According to r2SCAN meta-GGA, SrUS2F (P4/nmm) has an E_hull of 63 meV/atom, an E_coh per atom of 5.48 eV/atom, a DOS at E_F of 0.08 per eV per atom, a bare Sommerfeld coefficient of 0.95 mJ/(mol K²), a calculated density of 6.05 g cm⁻³ and a formation energy with SOC of -2.661 eV/atom. At the r2SCAN meta-GGA level, tetragonal AlCuZr₆ (I4/mmm, no. 139) shows an E_hull of 91 meV/atom, an E_coh per atom of 5.31 eV/atom, a DOS at E_F of 0.99 per eV per atom, a bare Sommerfeld coefficient of 18.64 mJ/(mol K²) and a calculated density of 6.29 g cm⁻³. At the r2SCAN, harmonic level, monoclinic Zr₂Y₃N₄ (C2/m, no. 12) shows an edge wavenumber ratio ν_high/ν_low for the first gap in the r2SCAN lattice vibration spectrum (1 in the absence of a gap) of 1.23, a zero-point energy E_ZP from r2SCAN phonons of 54.5 meV/atom and a vibrational contribution to the entropy at 298 K using the r²SCAN functional of 193.5 J/(mol K). At the r2SCAN+rVV10 level, Ga2AlSb3 (I-4m2) shows a heat capacity C_v at 50 K of 51.6 J/(mol K), a heat capacity C_v at 100 K of 95.4 J/(mol K), a heat capacity C_v at 200 K of 130.2 J/(mol K), a heat capacity C_v at 298 K of 139.8 J/(mol K), a heat capacity C_v at 600 K of 147.0 J/(mol K) and a heat capacity C_v at 1000 K of 148.8 J/(mol K). According to r2SCAN meta-GGA, tetragonal AlRb₃F₇ (P4/mbm, no. 127) has an E_hull of 56 meV/atom, an E_coh per atom of 4.15 eV/atom, a DOS at E_F of 0.96 per eV per atom, a bare Sommerfeld coefficient of 24.9 mJ/(mol K²) and a calculated density of 3.74 g cm⁻³. According to PBEsol+DMFT, the (010) surface of CoAu5In4 (Cm) (4.4 Å film) has an electronic specific heat coefficient of 16.68 mJ/(mol K²). According to r2SCAN meta-GGA, orthorhombic Pt₂Mg₃La (Immm, no. 71) has an E_hull of 88 meV/atom, an E_coh per atom of 4.18 eV/atom, a DOS at E_F of 0.40 per eV per atom, a bare Sommerfeld coefficient of 5.70 mJ/(mol K²), a calculated density of 7.70 g cm⁻³ and a formation energy with SOC of -0.752 eV/atom. According to r2SCAN meta-GGA, Ba2Al2Ge3 (C2/m) has an E_hull of 43 meV/atom, an E_coh per atom of 3.80 eV/atom, a DOS at E_F of 0.39 per eV per atom, a bare Sommerfeld coefficient of 6.37 mJ/(mol K²) and a calculated density of 4.69 g cm⁻³. At the PBEsol+DMFT level, RuIrCo3 (Imm2) shows an electronic specific heat coefficient of 31.560 mJ/(mol K²). At the r2SCAN meta-GGA level, orthorhombic Ga₂Cu₅Ca (Immm, no. 71) shows an E_hull of 96 meV/atom, an E_coh per atom of 3.53 eV/atom, a DOS at E_F of 0.39 per eV per atom, a bare Sommerfeld coefficient of 7.28 mJ/(mol K²) and a calculated density of 6.70 g cm⁻³. According to PET-MAD, harmonic, at constant volume, on a structure that the potential relaxed and DFT didn't, orthorhombic Ge₂S₃F₂ (C222₁, no. 20) has a lattice specific heat C_v at 298 K (harmonic phonons, ML potential) of 149.1 J/(mol K). According to PBEsol+DMFT, cubic titanium (Ti) (Pm3̄n, no. 223) has an electronic specific heat coefficient of 11.91 mJ/(mol K²). In the lab, Ti (P63/mmc) shows a Sommerfeld coefficient of 3.3 mJ/(mol K²) (low temperature). At the r2SCAN+U level, A-site-ordered perovskite YCu3Mn4O12 (Im-3) shows an E_hull of 5 meV/atom, a DOS at E_F of 0.14 per eV per atom, a bare Sommerfeld coefficient of 6.8 mJ/(mol K²) and a calculated density of 6.00 g cm⁻³. At the r2SCAN+rVV10 level, tetragonal BaGeAs₂ (I4̄2d, no. 122) shows a heat capacity C_v at 50 K of 43.6 J/(mol K), a heat capacity C_v at 100 K of 72.0 J/(mol K), a heat capacity C_v at 200 K of 90.4 J/(mol K), a heat capacity C_v at 298 K of 95.2 J/(mol K), a heat capacity C_v at 600 K of 98.8 J/(mol K) and a heat capacity C_v at 1000 K of 99.2 J/(mol K). At the PBEsol+DMFT level, tetragonal Ni₅HfAs (P4/mmm, no. 123) shows an electronic specific heat coefficient of 12.278 mJ/(mol K²). According to r2SCAN meta-GGA, monoclinic Zn₄Co₂Ho₃ (C2/m, no. 12) has an E_hull of 104 meV/atom, a DOS at E_F of 0.52 per eV per atom, a bare Sommerfeld coefficient of 11.07 mJ/(mol K²), a calculated density of 8.66 g cm⁻³ and a total magnetic moment without the 4f contribution of 0.00 μB per formula unit. At the r2SCAN meta-GGA level, rhombohedral AuCoS₂ (R3̄m, no. 166) shows a heat capacity C_v at 50 K of 22.0 J/(mol K), a heat capacity C_v at 100 K of 42.4 J/(mol K), a heat capacity C_v at 200 K of 73.2 J/(mol K), a heat capacity C_v at 298 K of 86.0 J/(mol K), a heat capacity C_v at 600 K of 96.0 J/(mol K) and a heat capacity C_v at 1000 K of 98.4 J/(mol K). At the r2SCAN+U level, cubic Ni₂Hg₂OF₆ (Fd3̄m, no. 227) shows an entropy of lattice vibrations at 50 K of 30 J/(mol K), an entropy of lattice vibrations at 100 K of 89 J/(mol K), an entropy of lattice vibrations at 200 K of 204 J/(mol K), an entropy of lattice vibrations at 298 K of 293 J/(mol K), an entropy of lattice vibrations at 600 K of 469 J/(mol K) and an entropy of lattice vibrations at 1000 K of 606 J/(mol K). At the r2SCAN+rVV10 level, orthorhombic MgCaSrAsP (Cmc2₁, no. 36) shows an entropy of lattice vibrations at 50 K of 14.5 J/(mol K), an entropy of lattice vibrations at 100 K of 50.5 J/(mol K), an entropy of lattice vibrations at 200 K of 114.5 J/(mol K), an entropy of lattice vibrations at 298 K of 159.0 J/(mol K), an entropy of lattice vibrations at 600 K of 243.0 J/(mol K) and an entropy of lattice vibrations at 1000 K of 306.0 J/(mol K). According to PBEsol+DMFT, orthorhombic NiPt₄Co₅ (Pmmm, no. 47) has an electronic specific heat coefficient of 172.5 mJ/(mol K²). According to r2SCAN+U+rVV10, trigonal Cr₂SrRb₃Cl₉ (P3̄m1, no. 164) has an E_hull of 54 meV/atom, a DOS at E_F of 0.06 per eV per atom, a bare Sommerfeld coefficient of 2.2 mJ/(mol K²) and a calculated density of 3.09 g cm⁻³. At the r2SCAN meta-GGA level, rhombohedral Ga₃Rh₂Li₃ (R3m, no. 160) shows an E_hull of 0.0 meV/atom, an E_coh per atom of 3.58 eV/atom, a DOS at E_F of 0.34 per eV per atom, a bare Sommerfeld coefficient of 6.40 mJ/(mol K²) and a calculated density of 6.73 g cm⁻³. At the PBEsol+DMFT level, MnP-type vanadium monosulfide (VS) (+1.6% uniaxial strain along [100], other dimensions held) shows an electronic specific heat coefficient of 7.852 mJ/(mol K²). At the PBEsol+DMFT level, hexagonal Bi₂VZr₃Hf₃ (P6̄2m, no. 189) shows an electronic specific heat coefficient of 24.057 mJ/(mol K²). At the r2SCAN meta-GGA level, cubic Ga₂Ca₆NF (Fm3̄m, no. 225) shows an E_hull of 10 meV/atom, an E_coh per atom of 3.52 eV/atom, a DOS at E_F of 0.66 per eV per atom, a bare Sommerfeld coefficient of 15.6 mJ/(mol K²) and a calculated density of 3.01 g cm⁻³. According to r2SCAN meta-GGA, monoclinic CuAg₅S₃ (C2/m, no. 12) has an E_hull of 82 meV/atom, an E_coh per atom of 3.08 eV/atom, a DOS at E_F of 0.009 per eV per atom, a bare Sommerfeld coefficient of 0.18 mJ/(mol K²) and a calculated density of 6.48 g cm⁻³. At the r2SCAN meta-GGA level, tetragonal Pt₃ScLa₂Ge₄ (P4̄m2, no. 115) shows an E_hull of 64 meV/atom, an E_coh per atom of 5.50 eV/atom, a DOS at E_F of 0.39 per eV per atom, a bare Sommerfeld coefficient of 9.1 mJ/(mol K²), a calculated density of 9.81 g cm⁻³ and a formation energy with SOC of -1.049 eV/atom. At the r2SCAN meta-GGA level, monoclinic ordered Ta₀.₂₅Nb₀.₇₅As (C2, no. 5) shows an orientation-averaged linear thermal expansion coefficient α_L(300 K) of 6.252 ppm/°C, a Grüneisen parameter at 300 K of 1.508, a C_p(300 K) of 46.32 J/(mol K) and a S(298.15 K) of 56.32 J/(mol K). According to r2SCAN+rVV10, amorphous Hf₁₇.₃Y₁₂.₆Al₄Ti₂.₂O₆₃.₉ (remark: a learned potential made the glass) has a vibrational entropy (300 K) of 2.39 k_B per atom and a zero-point energy of 67.3 meV/atom. At the PBEsol+DMFT level, tetragonal CoCd₄ (I4/m, no. 87) (+0.75% biaxial strain in the (001) plane) shows an electronic specific heat coefficient of 6.985 mJ/(mol K²). At the r2SCAN+U, harmonic, at constant volume level, hexagonal cesium tetramolybdate (Cs2Mo4O13) (P6₃, no. 173) shows a C_V at 298 K (harmonic, r²SCAN+U) of 357 J/(mol K). At the PBEsol+DMFT level, Ti2IrAl5 (C222) shows an electronic specific heat coefficient of 10.624 mJ/(mol K²).